## Tl4SeS (space group No. 12)
r2SCAN+rVV10 results
states at Fermi level with spin-orbit coupling: 0.07 per eV per atom

## Ti3Hf (space group No. 59)
r²SCAN results
states at Fermi level with spin-orbit coupling: 0.84 per eV per atom
cohesive energy with spin-orbit coupling: 4.96 eV/atom